DFT results

| formula | space group | system | functional | remark | result |
|---|---|---|---|---|---|
| BaCaZnP2 | No. 36 | K incorporated on the Ba sublattice, in the growth that favours it most | r2SCAN+rVV10 with HSE06 band edges | - | charge-state 0 formation energy (E_F at the VB maximum) 0.65 eV; charge-state -1 formation energy (E_F at the VB maximum) 0.67 eV |
| 2H-tungsten diselenide | - | Sn incorporated on the Se sublattice, in the growth that favours it most | r2SCAN+rVV10 with HSE06 band edges | - | charge-state +1 formation energy (E_F at the VB maximum) 2.31 eV; charge-state 0 formation energy (E_F at the VB maximum) 2.41 eV; charge-state -1 formation energy (E_F at the VB maximum) 3.04 eV; charge-state -2 formation energy (E_F at the VB maximum) 4.11 eV |
| C-type yttrium oxide | - | In incorporated on the Y sublattice, site 8a at 0 0 0, in the growth that favours it most | r2SCAN with HSE06 band edges | - | charge-state 0 formation energy (E_F at the VB maximum) 0.37 eV; charge-state -1 formation energy (E_F at the VB maximum) 5.55 eV; charge-state -2 formation energy (E_F at the VB maximum) 9.99 eV |
| bismuth metasilicate | No. 36 | O vacancy, site 8b at 0.25 0.49 0.22, in the growth that favours it most | r2SCAN with HSE06 band edges | further charges may be stable | charge-state +2 formation energy (E_F at the VB maximum) -3.51 eV; charge-state +1 formation energy (E_F at the VB maximum) -0.77 eV; charge-state 0 formation energy (E_F at the VB maximum) 1.63 eV |
| Lu2WO6 | P2/c | interstitial Lu, in the growth that favours it most | r2SCAN with HSE06 band edges | - | charge-state +3 formation energy (E_F at the VB maximum) -4.74 eV; charge-state +2 formation energy (E_F at the VB maximum) -1.32 eV |
| Ba3Lu4O9 | No. 146 | O vacancy, site 9b at 0.0 0.54 0.58, in the growth that favours it most | r2SCAN with HSE06 band edges | further charges may be stable | charge-state +2 formation energy (E_F at the VB maximum) -6.05 eV; charge-state +1 formation energy (E_F at the VB maximum) -2.92 eV; charge-state 0 formation energy (E_F at the VB maximum) 1.00 eV |
| monoclinic aluminum niobate | No. 12 | Mg incorporated on the Al sublattice, in the growth that favours it most | r2SCAN with HSE06 band edges | - | charge-state +1 formation energy (E_F at the VB maximum) 1.93 eV; charge-state 0 formation energy (E_F at the VB maximum) 2.59 eV; charge-state -1 formation energy (E_F at the VB maximum) 3.62 eV |
| diamond-cubic Ge | Fd-3m | interstitial Cr, in the growth that favours it most | r2SCAN with HSE06 band edges | further charges may be stable | charge-state +2 formation energy (E_F at the VB maximum) 2.04 eV; charge-state +1 formation energy (E_F at the VB maximum) 1.80 eV |
| ordered Ga0.5Al0.5F3 | No. 148 | Mg incorporated on the Ga sublattice, in the growth that favours it most | r2SCAN with HSE06 band edges | further charges may be stable | charge-state -1 formation energy (E_F at the VB maximum) 4.02 eV |
| Al2BiSb | No. 122 | interstitial H atom, in the growth that favours it most | r2SCAN+rVV10 with HSE06 band edges | - | charge-state +1 formation energy (E_F at the VB maximum) 1.35 eV; charge-state -1 formation energy (E_F at the VB maximum) 2.01 eV |
| ordered Zr0.5Ti0.5O2 | No. 13 | Fe incorporated on the Zr sublattice, in the growth that favours it most | r2SCAN with HSE06 band edges | further charges may be stable | charge-state -2 formation energy (E_F at the VB maximum) 7.04 eV |
| hexaindium heptasulfide | No. 11 | N incorporated on the S sublattice, site 2e at 0.56 0.25 0.59, in the growth that favours it most | r2SCAN with HSE06 band edges | further charges may be stable | charge-state +2 formation energy (E_F at the VB maximum) 2.07 eV; charge-state +1 formation energy (E_F at the VB maximum) 2.15 eV; charge-state 0 formation energy (E_F at the VB maximum) 2.67 eV; charge-state -1 formation energy (E_F at the VB maximum) 2.69 eV |